DFT (r2SCAN) gives Ca2Rh2PdSi (C2/m) an E_form of -0.77 eV atom⁻¹. DFT (r2SCAN) gives CaFe2P2 (I4/mmm) an E_form of -0.76 eV atom⁻¹. r2SCAN+rVV10 predicts that GaInAg2S4 (I-4) has an E_form of -0.59 eV atom⁻¹. Experimentally, Hg2Na (P6/mmm) has a formation enthalpy of -75 kJ/mol. PET-OMAD-S (machine-learned potential) predicts that Hg2Na (Fd-3m) has an E_form of -0.21 eV atom⁻¹. r2SCAN+rVV10 gives GaLaBa (Pmmn) an E_form of -0.43 eV atom⁻¹. DFT (r2SCAN) gives Hg2Rb (P63/mmc) (non-spin-polarized) an E_form of -0.25 eV atom⁻¹. DFT (r2SCAN) gives titanium(IV) oxybromide (Imm2) an E_form of -2.00 eV atom⁻¹. optB86b-vdW gives Au2BrF (Cmm2) an E_form of -0.29 eV atom⁻¹. r2SCAN+rVV10 gives BiBeHf (Cmcm) an E_form of -0.29 eV atom⁻¹. DFT (r2SCAN) gives Chevrel-phase Mo6BaS8 an E_form of -1.07 eV atom⁻¹. DFT (r2SCAN) predicts that Cr4Fe2TeS7 (R3m) has an E_form of -0.82 eV atom⁻¹. DFT (r2SCAN) gives Al4Gd2La (Immm) an E_form of -0.45 eV atom⁻¹.